Computed values

[BSE on r2SCAN] K2SnO3 [Pnma]: oxygen K-edge XANES linear dichroic signal = 4.05 Mb, BSE depth of the lowest-energy O K-edge XAS peak below the CBM = 0.6 eV
[BSE on r2SCAN] orthorhombic Y₂TiO₅: oxygen K-edge XANES linear dichroic signal = 3.02 Mb, BSE depth of the lowest-energy O K-edge XAS peak below the CBM = 1.9 eV